Computed values

ordered BaTe₀.₈S₀.₂ (Immm)
functional: r2SCAN+rVV10
single-crystal elastic constant C11: 60.0 GPa
single-crystal elastic constant C12: 9.9 GPa
single-crystal elastic constant C13: 33.6 GPa
single-crystal elastic constant C22: 81.2 GPa
single-crystal elastic constant C23: 9.7 GPa
single-crystal elastic constant C33: 60.3 GPa

MnZnTeSe (R3m)
functional: r2SCAN+rVV10 shifted to the HSE06 gap
n(E ⊥ c) at 589 nm: 2.77
index of refraction for c-polarized light (589 nm): 2.74